Calculations on Mg3ZnO4 (space group P3m1) with LDA yield a volume of the unit cell of 92.10 Å³ and a number of atoms in the cell of 8.
With GGA-PBEsol, we obtain for CoFeSi (space group Pnma, #62) a volume of the unit cell (12 atoms) of 124.0 Å³ and a volume per atom of 10.33 Å³.
With rev-vdW-DF2, we obtain for TiZrTeSe2S (space group P2/m, #10) a volume of the unit cell of 286.1 Å³ and a number of atoms in the cell of 12.
Calculations on CuIrO4 (space group I41md, #109) with MACE-MPA-0 (machine-learned potential) yield a volume of the unit cell (Z = 4) of 255.7 Å³.
With r2SCAN+rVV10, we obtain for Y5Br8 (space group C2/m, #12) a volume of the unit cell of 816.7 Å³ and a number of formula units Z of 2.
Calculations on PdSe6I2 (space group P-1) with r2SCAN+D3(BJ)-ATM yield a volume of the unit cell of 262.5 Å³ and a number of atoms in the cell of 9.
Calculations on PtSnNbS6 (space group Cm, #8) with PBE+D3(BJ) yield a volume of the unit cell of 357.5 Å³, a number of atoms in the cell of 18 and a volume per atom of 19.86 Å³.
Calculations on WMoSeTe3 (space group P21/m) with r2SCAN+rVV10 yield a volume of the unit cell of 295.9 Å³ and a number of formula units Z of 2.
With r²SCAN, we obtain for La3P2S (space group Immm, #71) a volume of the unit cell of 325.5 Å³ and a number of formula units Z of 2.
With PET-OMat-S+D3(BJ) (machine-learned potential), we obtain for In3AlAsSb3 (space group R3m, #160) a volume of the unit cell (hexagonal axes, 24 atoms) of 762.2 Å³ and a volume per atom of 31.76 Å³.
Calculations on Nb2TaCN2 (space group P3m1, #156) with GGA-PBE yield a volume of the unit cell of 66.78 Å³ and a number of atoms in the cell of 6.
Calculations on CaBr2 (space group Pnma, #62) with r²SCAN yield a volume of the unit cell (12 atoms) of 336.5 Å³.